We ran GFN1-xTB (tight binding) on hcp Ag in P6_3/mmc and found that its energy relative to the fcc structure is 0.45 meV/atom.